{"formula": "trigonal Au₂Sr₆N₃Cl", "sg": "P-3m1", "xc": "r2SCAN with spin–orbit coupling", "r²SCAN energy gap with spin-orbit interaction [eV]": 0.77}
{"formula": "monoclinic PtScSi₃", "sg": "P2/m", "xc": "DFT-r2SCAN", "400–700 nm absorption cross section per volume of a sphere in water in the small-particle limit [μm²/μm³]": 13, "700–1350 nm absorption cross section per volume of a sphere in water in the small-particle limit [μm²/μm³]": 5.6}
{"formula": "Zn4TeSe2S", "sg": "I-42m", "case": "at 600 K", "xc": "DFT-r2SCAN", "median free path ℓ of the phonons that carry heat [nm]": 83, "median phonon group velocity (heat-carrying modes) [km/s]": 2.3, "median lifetime of heat-carrying phonons [ps]": 31}
{"formula": "hexagonal CdCuDy", "sg": "P-62m", "xc": "DFT-r2SCAN", "formation energy per atom [eV per atom]": -0.33}
{"formula": "trigonal Cu₂ScBaGe₂", "sg": "P-3m1", "xc": "PET-OMat-S (machine-learned potential)", "polycrystalline shear modulus in the Voigt-Reuss-Hill approximation [GPa]": 42.30, "VRH-averaged elastic modulus E [GPa]": 104.7, "elastic stiffness constant C11 [GPa]": 149.2, "elastic stiffness constant C12 [GPa]": 42.23, "elastic stiffness constant C13 [GPa]": 27.44, "elastic stiffness constant C33 [GPa]": 113.1}
{"formula": "monoclinic Al₄La₄SeS", "sg": "C2/m", "xc": "r2SCAN+rVV10", "formation energy per atom [eV per atom]": -1.27}
{"formula": "Fe7Ni5", "sg": "P4/mmm", "case": "double counting: fixed, bands: pbesol, kelvin: 600", "xc": "PBEsol+DMFT at 600 K with a fixed double counting, paramagnetic", "energy gap from paramagnetic DMFT [eV]": 0.0, "max. long-lived local moment mz (DMFT, PM phase) [μ_B]": 2.19, "largest instantaneous local magnetic moment along one axis from DMFT [μ_B]": 2.57}
{"formula": "rhombohedral Zn₁₄Co₃Gd₂", "sg": "R-3m", "xc": "DFT-r2SCAN", "remark": "metallic, and in good metals electrons carry most of the heat", "ratio of bulk to shear moduli (K/G)": 1.82, "longitudinal speed of sound [km/s]": 4.63, "sound velocity vT (shear mode) [km/s]": 2.61, "average speed of sound [km/s]": 2.90, "Debye temperature [K]": 350, "κL,min [W/m-K]": 0.90}